compound  space group  method  remark  result
hexagonal Cd₃F₁₂K₅  P6̄2m, No. 189  r2SCAN meta-GGA  -  total spin moment per formula unit 1.0 μB
tetragonal BeGa₂Mo  I4/mmm, No. 139  r2SCAN meta-GGA  -  net moment 0.00 μB/formula unit
B19 CdMg  -  r2SCAN meta-GGA  -  net moment per formula unit 0.00 μB
In3O4  Fd-3m  DFT (PBEsol)  -  total magnetic moment 0.00 μB per formula unit
SrCo2PAs  I4mm  HSE06 hybrid DFT  -  total magnetic moment per formula unit 1.81 μB
monoclinic CoF₈Mn₂Zn  P2/m, No. 10  DFT (PBE)  another spin order may be lower  magnetic moment 13.00 μB per formula unit
orthorhombic BMoRe  Fmmm, No. 69  r2SCAN meta-GGA  -  magnetic moment 0.00 μB per formula unit
Pt7Ag  Fm-3m  r2SCAN meta-GGA  -  M_tot 0.00 μB per formula unit
monoclinic Cu₂NiO₄Sn  P2/m, No. 10  vdW-DF-cx  other calculations of this phase find no net moment  total magnetic moment per formula unit 1.99 μB
KUF6  R-3  PBEsol+SOC  another spin order may be lower  magnetic moment per formula unit 0.77 μB
orthorhombic GaN₄Na₄V  I222, No. 23  r2SCAN meta-GGA  -  total magnetic moment per formula unit 0.00 μ_B
orthorhombic BCl₄I₂W  Pmma, No. 51  r2SCAN+U+rVV10  -  total spin moment per formula unit 0.00 μB
triclinic Cu₂F₁₂SiSn  P1̄, No. 2  TM  another spin order may be lower  net magnetic moment 2.00 μB per formula unit
clinopyroxene GeMgO₃  -  r2SCAN+rVV10  -  net magnetic moment 0.00 μB per formula unit
rhombohedral CuPd₂Sn₄  R3̄m, No. 166  r2SCAN meta-GGA  -  magnetic moment 0.00 μB/formula unit
monoclinic CeNb₂Sb₄  P2₁/m, No. 11  r2SCAN+rVV10  -  total magnetic moment per formula unit 0.00 μB
U2Pd2Sn  P4/mbm  BLYP  other calculations of this phase find no net moment  net magnetic moment 4.39 μB per formula unit
orthorhombic Li₅Pd₅Sr₂  Pmmm, No. 47  r2SCAN meta-GGA  -  magnetic moment 0.00 μB per formula unit
cubic LaCoO3  Pm-3m  rSCAN  doubtful; other calculations of this phase find no net moment  magnetic moment 1.61 μB per formula unit
cubic CsNa₃S₄Ti  P4̄3m, No. 215  HSEsol  -  total spin moment per formula unit 0.00 μB
rhombohedral C₄W₅Zn₂  R3m, No. 160  r2SCAN meta-GGA  -  total magnetic moment 0.00 μB/formula unit
trigonal ClI₇Pu₃  P3m1, No. 156  r2SCAN+rVV10  -  magnetic moment 16.00 μB per formula unit
triclinic C₁₂H₁₈N₄O₆U  P1̄, No. 2  r2SCAN+rVV10  -  net moment per formula unit 0.00 μB
cubic Co₂GeMg  Fm3̄m, No. 225  r2SCAN meta-GGA  -  magnetic moment 0.00 μB per formula unit